DFT results

| formula | space group | functional | ΔE relative to the Amm2 ordered structure (33% unlike pairs) [meV atom⁻¹] |
|---|---|---|---|
| Zr3Pd3Al2Ga | Ama2 | r2SCAN meta-GGA | 2.448 |